{"compound": "TaSmCa2O6", "space_group": "Pc, monoclinic", "method": "r2SCAN", "energy offset between the first and second valence bands [eV]": 0.00}
{"compound": "NiNb4P", "space_group": "P4/mcc, tetragonal", "method": "r2SCAN", "size of the Ni NMR quadrupolar coupling CQ [MHz]": 10.1, "highest-frequency Ni NQR line [MHz]": 5.03, "electric field gradient Vzz at P [×10²¹ V/m²]": 7.89, "ηQ(P)": 0.00}
{"compound": "Rh2VScSb2", "space_group": "Pmn21, orthorhombic", "method": "r2SCAN", "hull distance [meV/atom]": 0.0, "cohesive energy Ec [eV atom⁻¹]": 4.93, "D_calc [g cm⁻³]": 7.82, "formation enthalpy with spin-orbit coupling [eV atom⁻¹]": -0.816}
{"compound": "CuInSe2(101) (I-42d) covered by ZnSnAs2(101) (I-42d), fit 2", "method": "r2SCAN+rVV10", "ideal work of separation [J/m^2]": 0.76, "closest atomic contact across the interface [Å]": 2.46, "interface dipole potential step [eV]": -0.20}